Simulation summary

ZnMn3F8 in C222 by r2SCAN+U → Curie–Weiss temperature -18 K [measured: Mn0.75Zn0.25F2 (alloy, rutile, P42/mnm): Curie-Weiss temperature -76.5 K (Curie-Weiss fit 76-295 K, magnetic susceptibility)]
Ba2VF8 in C2/m by r2SCAN+U → Curie–Weiss temperature -1.0 K
trigonal Sr₃Cu₂RhO₉ in P3̄m1 by r²SCAN (remark: With all its spins parallel, the crystal lies 35 meV per spin above this order in r2SCAN, which is far less than in the model. So its spins don't follow the model, and none of these values can be relied on) → Curie–Weiss temperature -157 K
monoclinic MgMn₅Se₆ in C2/m by r²SCAN → Curie–Weiss temperature -304 K